ordered RhGe0.5Si0.5 (P2_1/m, No. 11) | r²SCAN | unit cell volume (8 atoms): 114.9 Å³